DFT results

crystal & space group & functional & result \\
\hline
CoAs & P6₃/mmc, No. 194 & r²SCAN+rVV10 & shear modulus 87 GPa; Young's modulus 221 GPa \\
AlCuPdMg & F-43m, No. 216 & r2SCAN meta-GGA & shear modulus 50.8 GPa; Young's modulus 134 GPa; Poisson ratio 0.32; density 6.39 g/cm³; hydrostatic bulk modulus 121 GPa; universal anisotropy index 1.7 \\
Pd4Pt2In & C2/m & r2SCAN meta-GGA & shear modulus 57.4 GPa; Young's modulus 157 GPa; Poisson ratio 0.37; density 14.2 g/cm³; hydrostatic bulk modulus 194 GPa; universal anisotropy index 1.2 \\
Nb2MoSe & P42/nbc & r2SCAN meta-GGA & shear modulus 67 GPa; Young's modulus 179 GPa \\
TiV2O6 & Cm & r²SCAN+U & shear modulus 79.2 GPa; Young's modulus 202 GPa; Poisson ratio 0.28; density 4.15 g/cm³; hydrostatic bulk modulus 138 GPa; universal anisotropy index 0.83 \\
GaNi₁₂Fe₃ & P4/mmm, No. 123 & r2SCAN meta-GGA & shear modulus 104 GPa; Young's modulus 267 GPa; Poisson ratio 0.29; density 8.96 g/cm³; hydrostatic bulk modulus 208 GPa; universal anisotropy index 0.85 \\
PtRhCoFe₆ & P-3m1, No. 164 & r2SCAN meta-GGA & shear modulus 87 GPa; Young's modulus 228 GPa \\